DFT results

Ti-Zn-Al compound Ti2Zn5Al [Pbam]; DFT-r2SCAN; ⟨q_Bader⟩(Ti): 1.18 e; ⟨q_Bader⟩(Zn): -0.50 e; ⟨q_Bader⟩(Al): 0.14 e
In3KSb2Te2 [P-4m2]; DFT-PBEsol; ΔE_f: -0.3 eV per atom